First-principles data

- trigonal CsAg3Se2 (space group P-3m1): GGA-PBEsol mean long-wavelength refractive index 2.296, birefringence (ne − no) -0.346
- tetragonal Ga5P4As (space group I-4m2): GGA-PBEsol mean long-wavelength refractive index 3.343